Compound  Symmetry  Functional  Result
trigonal SrPdAsO₆  P312  r2SCAN  mean Sr Bader volume 17.6 Å^3; mean Pd Bader volume 10.7 Å^3; mean As Bader volume 5.8 Å^3; mean O Bader volume 14.1 Å^3
tetragonal CeZn₂Al₂  I4/mmm  r2SCAN  mean Ce Bader volume 22.1 Å^3; mean Zn Bader volume 22.4 Å^3; mean Al Bader volume 14.6 Å^3